First-principles data

Task: estimate the PET-OMat-S (machine-learned potential) result for ZrRh [Pm-3m].
Answer: volume of the unit cell 35.75 Å³ and number of formula units Z 1